Simulation summary

| Crystal | Symmetry | Method | Result |
|---|---|---|---|
| AlGa2InO6 | R3 | DFT-PBE | volume of the unit cell (hexagonal axes) 312.8 Å³; number of atoms in the cell 30 |
| α-phosphorus sesquisulfide | - | SCAN | volume of the unit cell (56 atoms) 1465 Å³ |
| AgCuZr | P4/nmm | DFT-r2SCAN | volume of the unit cell (Z = 2) 104.0 Å³; volume per atom 17.34 Å³ |
| mercuric telluride | F-43m | DFT (LDA) | volume of the unit cell 258.8 Å³; number of formula units Z 4 |